Q: What does HSEsol give for Mn2Ba3O3S4 [P63] (remark: another spin order may be lower)?
A: The total spin moment is 6.0 μB/formula unit.

Q: What does PBEsol give for vanadium oxide (V4O5) [I4/m] (remark: other calculations of this phase find no net moment)?
A: The magnetic moment is 4.44 μB per formula unit.

Task: estimate the r²SCAN result for Be2Sc2Al4O11 [C2/c].
Answer: magnetic moment 0.00 μB/formula unit

Q: What does r²SCAN give for π-TbBO3 [C2/c] (remark: 4f moments left out)?
A: The net moment is 0.00 μB/formula unit.

Task: estimate the r²SCAN result for Cd2Si2SbP3 [C2].
Answer: net magnetic moment 0.00 μB per formula unit

Q: What does r2SCAN+rVV10 give for Cd5P2I4 [C222]?
A: The total spin moment is 0.00 μB/formula unit.

Q: What does r²SCAN give for thorium osmium boride (ThOs2B2) [I4/mmm]?
A: The net magnetic moment is 0.00 μB per formula unit.

Q: What does LAK give for SrBe2P2 [I4/mmm]?
A: The net magnetic moment per f.u. is 0.00 Bohr magnetons.

Task: estimate the PBEsol result for MnSrBa2S5O [I4mm] (remark: another spin order may be lower).
Answer: net magnetic moment per f.u. 2.08 Bohr magnetons

Task: estimate the r2SCAN+rVV10 result for the Mg-Ag-Au compound MgAgAu14 [P4/mmm].
Answer: total magnetic moment 0.00 μB per formula unit

Q: What does r²SCAN give for WMg2Ca2Sb2O12 [C2/m]?
A: The magnetic moment per formula unit is 0.00 μB.

Task: estimate the LDA result for the Nb-Mn-Pt-Al compound NbMnPtAl [F-43m].
Answer: magnetic moment 0.00 μB per formula unit

Task: estimate the PBEsol+SOC result for the V-Ni compound VNi2 [Cmcm].
Answer: total spin moment per formula unit 0.50 μB

Q: What does r²SCAN give for La4Al3O10 [I4/mmm]?
A: The net moment per formula unit is 0.00 μB.

Q: What does r²SCAN give for the U-Ru-Sn compound URuSn5 [P4/mmm] (remark: another spin order may be lower)?
A: The magnetic moment is 2.60 μB/formula unit.

Task: estimate the RPBE result for mullite-type Fe4Bi2O9 (remark: in its own antiferromagnetic order).
Answer: magnetic moment per formula unit 0.00 μB